SmTmO3 (samarium thulium oxide) [Pnma, orthorhombic]; r2SCAN+rVV10; volume: 14 Å³ per atom
Ni19Ge12 (nickel germanide) [C2, monoclinic]; DFT-r2SCAN; volume: 12 Å³ per atom
AuCs3HF [P2_1/m, monoclinic]; r2SCAN+rVV10; volume: 34 Å³ per atom
Mg-Ag-Bi compound Mg3Ag2Bi [P4/mmm, tetragonal]; DFT-r2SCAN; volume: 21 Å³ per atom